Calculations on Fe2Sr3O7 (space group I4/mmm) with r2SCAN+U yield a mean force-constant self-term for Sr of 115 N/m, a mean force-constant self-term for Fe of 310 N/m and a mean force-constant self-term for O of 123 N/m.
With r2SCAN+SOC, we obtain for AlRbBr6 (space group P1) a spin-orbit-induced spin splitting in the valence band of 54 meV and a spin splitting of the conduction band of 4 meV.